DFT results

HSE06+D3 gives BrF5 (bromine(V) fluoride) in Cmc21 (remark: doubtful: two programs disagree under rev-vdW-DF2) a volume of the unit cell of 369.2 Å³, a number of atoms in the cell of 24 and a volume per atom of 15.38 Å³. r2SCAN gives YScTe4 in C2/c a volume of the unit cell of 713.7 Å³, a number of atoms in the cell of 24 and a volume per atom of 29.74 Å³.